DFT results

GaSn$_{2}$Sb in I$\bar{4}$2d by Boltzmann equation in r2SCAN+rVV10 (remark: without scattering by electrons; metallic, and in good metals electrons carry most of the heat; the lattice part leaves out scattering by electrons, so may be too high) => κ$_{L}$,max/κ$_{L}$,min at room temperature (r2SCAN, BTE) 1.08, r2SCAN BTE phonon thermal conductivity κ$_{ph}$ in the direction of poorest heat conduction at room temperature 11.63 W/m·K, average lattice thermal conductivity at room temperature (r2SCAN+rVV10) 12.3 W/m·K